Formula  Method  Remark  Result
cubic BeSe (110)/rhombohedral Ga2O3 (01-12) stack  r2SCAN+rVV10  -  work of separation W_sep 1.39 J/m²; shortest nearest-neighbor distance across the interface 1.58 angstrom; interface dipole 1.54 eV
cubic Ta (111)/monoclinic In6S7 (001) stack  r2SCAN+rVV10  this method failed a lab check: work of separation  work of separation W_sep 3.01 J/m²
cubic PdSb2 (100)/cubic Cu (111) stack, coincidence cell 2  r2SCAN+rVV10  -  work of separation W_sep 1.84 J/m²; shortest nearest-neighbor distance across the interface 2.46 angstrom; Φ(film) − Φ(substrate) -0.340 eV
cubic TiIr3 (100)/tetragonal HfO2 (001) stack  r2SCAN+rVV10  this method failed a lab check: work of separation  work of separation W_sep 2.62 J/m²